At the r2SCAN+rVV10 level, orthorhombic Ba2Au2Bi (Immm) shows a volume of 30.8 Å³ per atom.